When SrPdCd [P-6m2] is calculated with r2SCAN+SOC, the unit cell volume is 79.33 Å³ and the number of atoms in the cell is 3.